{"formula": "rhombohedral La2CaN", "sg": "R-3m, no. 166", "xc": "r2SCAN+rVV10", "wavelength of the dip in R(λ) [nm]": 400, "reflectance at the dip [%]": 18}
{"formula": "orthorhombic Pt2ErSi", "sg": "Pnma, no. 62", "xc": "r2SCAN", "wavelength of the dip in R(λ) [nm]": 740, "reflectance at the dip [%]": 46}
{"formula": "AgGa9Al2", "sg": "C2/m", "xc": "r2SCAN", "wavelength of the dip in R(λ) [nm]": 700, "reflectance at the dip [%]": 80}
{"formula": "hexagonal ordered SnTa0.5Nb0.5Te2", "sg": "P-6m2, no. 187", "xc": "r2SCAN+rVV10", "wavelength of the dip in R(λ) [nm]": 420, "reflectance at the dip [%]": 40}
{"formula": "orthorhombic SnIn2Pd2", "sg": "Pmmn, no. 59", "xc": "r2SCAN", "wavelength of the dip in R(λ) [nm]": 500, "reflectance at the dip [%]": 60}
{"formula": "VTcSe4", "sg": "Cm", "xc": "r2SCAN+rVV10", "wavelength of the dip in R(λ) [nm]": 630, "reflectance at the dip [%]": 36}
{"formula": "Y6Al2ON", "sg": "Fm-3m", "xc": "r2SCAN", "wavelength of the dip in R(λ) [nm]": 520, "reflectance at the dip [%]": 54}
{"formula": "cubic SnCuLaCa", "sg": "F-43m, no. 216", "xc": "r2SCAN", "wavelength of the dip in R(λ) [nm]": 680, "reflectance at the dip [%]": 43}
{"formula": "monoclinic Zn3Ca3Si", "sg": "C2/m, no. 12", "xc": "r2SCAN", "wavelength of the dip in R(λ) [nm]": 520, "reflectance at the dip [%]": 45}
{"formula": "Mg2AlSi2", "sg": "P-1", "xc": "r2SCAN", "wavelength of the dip in R(λ) [nm]": 670, "reflectance at the dip [%]": 52}
{"formula": "hexagonal SnHf4C2Sb", "sg": "P-6m2, no. 187", "xc": "r2SCAN", "wavelength of the dip in R(λ) [nm]": 520, "reflectance at the dip [%]": 44}
{"formula": "cubic GaPtPdTi", "sg": "F-43m, no. 216", "xc": "r2SCAN", "wavelength of the dip in R(λ) [nm]": 440, "reflectance at the dip [%]": 36}
{"formula": "monoclinic Y5CaSe6", "sg": "C2/m, no. 12", "xc": "r2SCAN", "wavelength of the dip in R(λ) [nm]": 420, "reflectance at the dip [%]": 6}
{"formula": "tetragonal Ni2SrSi2N", "sg": "I4/mmm, no. 139", "xc": "r2SCAN", "wavelength of the dip in R(λ) [nm]": 440, "reflectance at the dip [%]": 29}
{"formula": "trigonal Al2ScGe2", "sg": "P-3m1, no. 164", "xc": "r2SCAN", "wavelength of the dip in R(λ) [nm]": 500, "reflectance at the dip [%]": 46}
{"formula": "Y3Mg3Ag2", "sg": "P-62m", "xc": "r2SCAN", "wavelength of the dip in R(λ) [nm]": 650, "reflectance at the dip [%]": 59}